Calculated properties

## Sc4GeSe3 (#139)
DFT-r2SCAN results
ħω_max: 32 meV

## ErZn12 (#139)
DFT-r2SCAN results
ħω_max: 36 meV

## L21 Rh2CuSn
DFT-r2SCAN results
ħω_max: 30 meV

## Mg4IrCu (#97)
DFT-r2SCAN results
ħω_max: 41 meV

## Li15Ge4 (#220)
DFT-r2SCAN results
ħω_max: 56 meV

## Ti2SbP (#194)
PBEsol+SOC results
ħω_max: 52 meV

## NdSb2 (#64)
DFT-r2SCAN results
ħω_max: 22 meV

## Nb5Si3B (#193)
DFT-r2SCAN results
ħω_max: 75 meV

## CaCu4Al (#65)
DFT-r2SCAN results
ħω_max: 42 meV

## B20 PtGa
DFT-r2SCAN results
ħω_max: 29 meV

## Ti6Ni7Al16 (Fm-3m)
DFT-r2SCAN results
ħω_max: 54 meV

## Hf2V3Ni (#166)
DFT-r2SCAN results
ħω_max: 38 meV

## Er4YAl15 (#166)
DFT-r2SCAN results
ħω_max: 40 meV

## Pt2Al3 (#164)
PBEsol+SOC results
ħω_max: 50 meV

## L10 TiGa (#123)
DFT-r2SCAN results
ħω_max: 41 meV

## Ti2Ir3In2 (#166)
DFT-r2SCAN results
ħω_max: 40 meV